According to r²SCAN, At1 H2 Na3 in I4/mmm, tetragonal has a ⟨V_Bader⟩(Na) of 10.3 Å³, a ⟨V_Bader⟩(H) of 18.4 Å³ and a ⟨V_Bader⟩(At) of 58.9 Å³.
At the r2SCAN+rVV10 level, K₂CmCl₅ in Pnma, orthorhombic shows a ⟨V_Bader⟩(K) of 20.0 Å³, a ⟨V_Bader⟩(Cm) of 18.9 Å³ and a ⟨V_Bader⟩(Cl) of 30.7 Å³.
At the r2SCAN+U level, Cu2 Ni1 O6 Te1 in I2₁2₁2₁, orthorhombic shows a ⟨V_Bader⟩(Cu) of 9.9 Å³, a ⟨V_Bader⟩(Ni) of 9.7 Å³, a ⟨V_Bader⟩(Te) of 8.7 Å³ and a ⟨V_Bader⟩(O) of 11.8 Å³.
At the r2SCAN+U+rVV10 level, Br8 Co2 Cs1 Mg1 in P1̄, triclinic shows a ⟨V_Bader⟩(Cs) of 37.5 Å³, a ⟨V_Bader⟩(Mg) of 6.0 Å³, a ⟨V_Bader⟩(Co) of 13.6 Å³ and a ⟨V_Bader⟩(Br) of 35.7 Å³.
According to r²SCAN, Ga3 Rh4 Sr2 Zn1 in P4̄m2, tetragonal has a ⟨V_Bader⟩(Sr) of 17.7 Å³, a ⟨V_Bader⟩(Rh) of 22.6 Å³, a ⟨V_Bader⟩(Zn) of 15.1 Å³ and a ⟨V_Bader⟩(Ga) of 16.0 Å³.
According to r²SCAN, Al1 Mg1 Pt4 Sc2 in P4/mmm, tetragonal has a ⟨V_Bader⟩(Sc) of 9.5 Å³, a ⟨V_Bader⟩(Mg) of 5.3 Å³, a ⟨V_Bader⟩(Pt) of 24.7 Å³ and a ⟨V_Bader⟩(Al) of 7.0 Å³.
At the r2SCAN+rVV10 level, Se2 Te3 Y6 in R3̄m, rhombohedral shows a ⟨V_Bader⟩(Y) of 20.6 Å³, a ⟨V_Bader⟩(Te) of 39.2 Å³ and a ⟨V_Bader⟩(Se) of 32.4 Å³.
According to r²SCAN, Ga1 Ge3 Hf1 Sc1 in Amm2, orthorhombic has a ⟨V_Bader⟩(Sc) of 11.1 Å³, a ⟨V_Bader⟩(Hf) of 14.7 Å³, a ⟨V_Bader⟩(Ga) of 17.9 Å³ and a ⟨V_Bader⟩(Ge) of 21.3 Å³.
According to r²SCAN, Mg4 Rh5 Y1 in P4/mmm, tetragonal has a ⟨V_Bader⟩(Y) of 13.5 Å³, a ⟨V_Bader⟩(Mg) of 5.3 Å³ and a ⟨V_Bader⟩(Rh) of 24.7 Å³.
According to r2SCAN+rVV10, C₂₁H₂₄O₁₁ in P1, triclinic has a ⟨V_Bader⟩(C) of 8.2 Å³, a ⟨V_Bader⟩(H) of 6.2 Å³ and a ⟨V_Bader⟩(O) of 16.2 Å³.
According to r²SCAN, Ir3 Mg2 Si1 in Cmmm, orthorhombic has a ⟨V_Bader⟩(Mg) of 4.7 Å³, a ⟨V_Bader⟩(Ir) of 21.8 Å³ and a ⟨V_Bader⟩(Si) of 8.6 Å³.
According to r²SCAN, AlV2Se4 in Fd-3m has a ⟨V_Bader⟩(Al) of 6.6 Å³, a ⟨V_Bader⟩(V) of 11.2 Å³ and a ⟨V_Bader⟩(Se) of 30.1 Å³.
According to r²SCAN, Pt2 Y1 Zn5 in Immm, orthorhombic has a ⟨V_Bader⟩(Y) of 15.9 Å³, a ⟨V_Bader⟩(Pt) of 23.9 Å³ and a ⟨V_Bader⟩(Zn) of 14.7 Å³.
At the r²SCAN level, Nb2 Sb1 Ta1 in P4₂/mmc, tetragonal shows a ⟨V_Bader⟩(Ta) of 17.6 Å³, a ⟨V_Bader⟩(Nb) of 16.5 Å³ and a ⟨V_Bader⟩(Sb) of 22.9 Å³.
According to r²SCAN, Ga1 Tc1 Ti1 in I4mm, tetragonal has a ⟨V_Bader⟩(Ti) of 9.8 Å³, a ⟨V_Bader⟩(Tc) of 19.5 Å³ and a ⟨V_Bader⟩(Ga) of 15.1 Å³.
At the r²SCAN level, Al1 Cu3 Pd12 in P4/mmm, tetragonal shows a ⟨V_Bader⟩(Pd) of 15.6 Å³, a ⟨V_Bader⟩(Cu) of 11.2 Å³ and a ⟨V_Bader⟩(Al) of 6.7 Å³.
According to r2SCAN+rVV10, Cl6 Cs2 Ge1 in Fm3̄m, cubic has a ⟨V_Bader⟩(Cs) of 35.0 Å³, a ⟨V_Bader⟩(Ge) of 8.9 Å³ and a ⟨V_Bader⟩(Cl) of 30.1 Å³.
At the r²SCAN level, Eu2 F1 K1 O10 Si4 in P2₁/c, monoclinic shows a ⟨V_Bader⟩(K) of 20.6 Å³, a ⟨V_Bader⟩(Eu) of 19.4 Å³, a ⟨V_Bader⟩(Si) of 2.8 Å³, a ⟨V_Bader⟩(O) of 17.3 Å³ and a ⟨V_Bader⟩(F) of 15.2 Å³.
At the r2SCAN+rVV10 level, CaYSb in I4/mmm shows a ⟨V_Bader⟩(Ca) of 15.7 Å³, a ⟨V_Bader⟩(Y) of 21.9 Å³ and a ⟨V_Bader⟩(Sb) of 46.1 Å³.
According to r²SCAN, Ru1 Y4 Zn3 in Pmmm, orthorhombic has a ⟨V_Bader⟩(Y) of 16.7 Å³, a ⟨V_Bader⟩(Ru) of 29.4 Å³ and a ⟨V_Bader⟩(Zn) of 26.1 Å³.
At the r²SCAN level, Hf1 N2 Np1 Te1 in P2₁/m, monoclinic shows a ⟨V_Bader⟩(Np) of 19.0 Å³, a ⟨V_Bader⟩(Hf) of 12.6 Å³, a ⟨V_Bader⟩(N) of 13.4 Å³ and a ⟨V_Bader⟩(Te) of 39.3 Å³.
According to r²SCAN, As3 Ge1 Sc4 in Pm3̄m, cubic has a ⟨V_Bader⟩(Sc) of 11.3 Å³, a ⟨V_Bader⟩(Ge) of 29.9 Å³ and a ⟨V_Bader⟩(As) of 30.1 Å³.
At the r²SCAN level, Co2Rh in C2/m shows a ⟨V_Bader⟩(Co) of 10.6 Å³ and a ⟨V_Bader⟩(Rh) of 15.0 Å³.
At the r²SCAN level, Ba4CuAu in P21/c shows a ⟨V_Bader⟩(Ba) of 46.2 Å³, a ⟨V_Bader⟩(Cu) of 50.8 Å³ and a ⟨V_Bader⟩(Au) of 56.1 Å³.
According to r²SCAN, Ir3 La2 Rh1 Sb4 in P4̄m2, tetragonal has a ⟨V_Bader⟩(La) of 22.1 Å³, a ⟨V_Bader⟩(Rh) of 20.5 Å³, a ⟨V_Bader⟩(Ir) of 23.9 Å³ and a ⟨V_Bader⟩(Sb) of 20.7 Å³.
According to r2SCAN+rVV10, Ca6 Ru1 Te2 in P6̄2m, hexagonal has a ⟨V_Bader⟩(Ca) of 16.9 Å³, a ⟨V_Bader⟩(Ru) of 62.0 Å³ and a ⟨V_Bader⟩(Te) of 50.8 Å³.
At the r²SCAN level, NiZr6Cl15 in Im-3m shows a ⟨V_Bader⟩(Ni) of 21.4 Å³, a ⟨V_Bader⟩(Zr) of 13.2 Å³ and a ⟨V_Bader⟩(Cl) of 29.4 Å³.
According to r²SCAN, Ag4 Ca2 In3 in Cmce, orthorhombic has a ⟨V_Bader⟩(Ca) of 15.4 Å³, a ⟨V_Bader⟩(Ag) of 24.9 Å³ and a ⟨V_Bader⟩(In) of 25.4 Å³.
According to r²SCAN, Mo13 P9 U1 in P6̄m2, hexagonal has a ⟨V_Bader⟩(U) of 18.8 Å³, a ⟨V_Bader⟩(Mo) of 14.0 Å³ and a ⟨V_Bader⟩(P) of 15.1 Å³.
According to r²SCAN, B1 Pt4 in Ccce, orthorhombic has a ⟨V_Bader⟩(Pt) of 16.7 Å³ and a ⟨V_Bader⟩(B) of 4.6 Å³.
According to r²SCAN, Cr1 Pd3 S4 in P4̄3m, cubic has a ⟨V_Bader⟩(Pd) of 20.6 Å³, a ⟨V_Bader⟩(Cr) of 9.4 Å³ and a ⟨V_Bader⟩(S) of 25.7 Å³.
According to r²SCAN, BaSrGaAl in Amm2 has a ⟨V_Bader⟩(Ba) of 34.0 Å³, a ⟨V_Bader⟩(Sr) of 25.3 Å³, a ⟨V_Bader⟩(Ga) of 43.2 Å³ and a ⟨V_Bader⟩(Al) of 37.3 Å³.